compound & space group & system & theory & remark & result & lab value \\
\hline
cubic CoIrMnGe & F$\bar{4}$3m & at p = 9 GPa & PET-OMat-S (machine-learned potential) & without LO-TO splitting & maximum zone-center phonon frequency (no LO-TO splitting) 259 cm⁻¹ & - \\
Mn5FeCo4 & P4/mmm & - & MEAM (force field) & - & polycrystalline shear modulus in the Voigt-Reuss-Hill approximation 37.93 GPa; Young's modulus E in the Hill approximation 106.0 GPa; C11 180.9 GPa; C12 173.4 GPa; C13 160.3 GPa; C33 203.6 GPa & - \\
orthorhombic RhMnLa$_2$Si$_4$ & Amm2 & - & r²SCAN & - & d(log moment)/d(log volume) 0.74; bulk modulus (K) 105 GPa & - \\
cubic PtPdTi$_6$ & Pm$\bar{3}$ & - & r²SCAN & - & electronic density of states N(E$_F$) with SO coupling 0.80 per eV per atom & - \\
diopside (calcium magnesium disilicate) & C2/c & point defect Pr$_{\mathrm{Ca}}$ & HSE06 & 4f levels left out & (2-/3-) triple acceptor level above the valence band 6.94 eV; (2-/3-) triple acceptor level below the conduction band 0.07 eV & - \\
monoclinic molybdenum diphosphide & C2/m & biaxial ε$_∥$ = +1.5%, (001) plane & PET-OMat-S (machine-learned potential) & - & lowest q = 0 optical phonon frequency ν$_{opt}$ (minus sign if imaginary) 166.2 cm⁻¹ & - \\
TlInF3 & C2/m & - & r²SCAN & - & calculated minimum direct band gap 2.977 eV & - \\
MnCo4Ga3 & Pmmm & - & r²SCAN+SOC & - & spin-only magnetisation 0.63 T & - \\
monoclinic SnBa$_2$Te$_3$ & C2/c & conduction electrons & HSE06+SOC & - & S at carrier concentration 1e+18 cm⁻³ and T = 300 K -524 μV K⁻¹; S at carrier concentration 1e+19 cm⁻³ and T = 300 K -328 μV K⁻¹; S at carrier concentration 1e+20 cm⁻³ and T = 300 K -147 μV K⁻¹; S at carrier concentration 1e+21 cm⁻³ and T = 300 K -45 μV K⁻¹ & - \\
trigonal CdGeTeO$_6$ & P312 & - & PBEsol & - & effective mass of electrons 0.25 mₑ & - \\
orthorhombic BiSnAu$_2$ & Pmmn & - & r²SCAN+rVV10 & - & gold 5d occupation number per atom 9.6; centre of gravity of the occupied Au 5d states with respect to the Fermi energy -5.06 eV; tin 5s occupation number per atom 1.7; centre of gravity of the occupied Sn 5s states with respect to the Fermi energy -7.22 eV; tin 5p occupation number per atom 2.6; centre of gravity of the occupied Sn 5p states with respect to the Fermi energy -3.55 eV & - \\
monoclinic SnTiSe$_2$Te$_2$ & C2/m & - & MS0 & - & heat of formation -0.6 eV/atom & - \\
orthorhombic AlZnRh$_2$Ca$_2$ & Ibam & - & r²SCAN & - & heat of formation -0.6 eV/atom & - \\
triclinic Sn$_2$Cd$_3$Rb$_2$S$_8$ & P$\bar{1}$ & - & r²SCAN+rVV10 & - & V$_{zz}$ at the Rb nucleus 1.84 ×10²¹ V/m²; asymmetry parameter η of the Rb EFG tensor 0.39; size of the Rb NMR quadrupolar coupling C$_Q$ 5.93 MHz; highest ν$_{NQR}$(Rb) 3.04 MHz; V$_{zz}$ at the Sn nucleus 9.49 ×10²¹ V/m²; asymmetry parameter η of the Sn EFG tensor 0.66 & - \\
tetragonal lead disulfide & I4/mcm & - & r²SCAN+SOC & The undoped crystal's own electrons and holes change the coefficient by 10 μV/K or more up to 10¹⁸ per cm³ at 300 K, up to 10¹⁹ at 600 K and up to 10¹⁹ at 900 K, and the second set's often at heavier doping and lower temperature too. Those values, of which some even have their sign reversed, hang on the gap, and on giving electrons and holes the same relaxation time. r2SCAN usually makes a gap too narrow. HSE06 gives these bands a gap of 0.25 eV & n$_i$(300 K) 1.6e+18 cm^-3; n$_i$(600 K) 6.6e+18 cm^-3; n$_i$(900 K) 1.5e+19 cm^-3 & - \\
Rb2SrAg2H6 & R-3m & - & r²SCAN shifted to the HSE06 gap & - & static refractive index n(0) 1.87; optical dielectric constant 3.50; index of refraction at 589 nm 1.96; long-wavelength refractive-index anisotropy 0.024; birefringence (λ = 589 nm) 0.027; reciprocal dispersive power 13 & - \\
CGa4Cl6O & R3m & - & HSE06 & - & calculated energy gap 3.6 eV & - \\
Mg4InGa3Sb4Se4 & Pm & - & r²SCAN+rVV10 & - & atomic volume 28 Å^3/atom & - \\
trigonal Al$_3$La$_2$Si$_3$ & P3m1 & - & r²SCAN & - & magnetization M 0.0 Bohr magnetons per atom & - \\
SnGeSi6 & I-4 & - & CAM-B3LYP & - & calculated energy gap 3.6 eV & - \\
orthorhombic Nd$_2$SiO$_4$Se & Pbcm & - & r²SCAN & 4f levels left out & calculated minimum vertical gap between the valence and conduction bands 3.15 eV & - \\
Nd3B2N4 & Immm & (100) surface & PBEsol & - & work function 3.3 eV & - \\
cubic Mo$_4$SrO$_{12}$ & Im$\bar{3}$m & - & r²SCAN+U & - & asymmetry parameter η of the O EFG tensor 0.34; size of the O NMR quadrupolar coupling C$_Q$ 1.72 MHz; highest ν$_{NQR}$(O) 0.505 MHz & - \\
Sr4Al6WO16 & I-43m & - & r²SCAN & - & magnetization M 0.0 Bohr magnetons per atom & - \\
tetragonal rutile tin(IV) oxide & - & point defect Ru$_{\mathrm{Sn}}$ & r²SCAN with HSE06 band edges & - & zero-phonon energy for hole capture at a centre of charge 0 1.69 eV; structural relaxation energy after a defect of charge 0 captures a hole 0.59 eV; ⟨ħω⟩ (h⁺ capture, initial q = 0) 72 meV; lower bound to the Huang-Rhys S factor for hole capture at a centre in charge state 0 8.1; classical barrier height E$_b$ for nonradiative h⁺ capture at q = 0 0.52 eV; luminescence peak if a centre of charge 0 captures a hole radiatively 1.10 eV & - \\
GaAs/Al0.0625Ga0.9375As on In0.28125Ga0.71875As(001) & - & - & HSE06+SOC & - & conduction-band offset (second layer minus the first layer) 0.0357 eV; valence-band offset (first layer minus the second layer) 0.0384 eV; calculated bandgap of the first layer 0.992 eV; calculated bandgap of the second layer 1.07 eV & - \\
cubic Cu$_2$RhHf(210) surface & F$\bar{4}$3m & - & r²SCAN+rVV10 & - & work function 4.2 eV & - \\
trigonal diarsenic trioxide & P31c & at p = 2.5 GPa & HSE06 & - & calculated energy gap 3.9 eV & As2O3 (phase not stated) at ambient pressure: band gap = 4.0 eV (approximate value) \\
orthorhombic RuLuB$_4$ & Pbam & - & r²SCAN & - & average Bader charge of Lu 1.79 e; average Bader charge of Ru 0.02 e; average Bader charge of B -0.45 e & - \\
tetragonal PdRh$_2$MgB & P4/mmm & neutral point defect Mg$_{\mathrm{Rh}}$, calculated in a cell of 30 atoms & HSE03 & - & average DOS within approximately ±0.4 eV of the Fermi level 0.464 states/eV per atom & - \\
orthorhombic SnZnAsP & I2$_1$2$_1$2$_1$ & - & HSE06+SOC & - & conductivity-to-relaxation-time ratio (undoped, a direction, 600 K) 4.8e-05 ×10¹⁸ per Ω m s; conductivity-to-relaxation-time ratio (undoped, a direction, 900 K) 0.0038 ×10¹⁸ per Ω m s; undoped electrical conductivity over relaxation time along the b axis at 600 K 4.9e-05 ×10¹⁸ per Ω m s; undoped electrical conductivity over relaxation time along the b axis at 900 K 0.0038 ×10¹⁸ per Ω m s; σ$_c$/τ (undoped, 600 K) 4.5e-05 ×10¹⁸ per Ω m s; σ$_c$/τ (undoped, 900 K) 0.0035 ×10¹⁸ per Ω m s & - \\
rhombohedral Al$_3$VZr$_2$(11$\bar{2}$3) surface & R$\bar{3}$m & - & PBEsol & - & surface formation energy 2.0 J m⁻² & - \\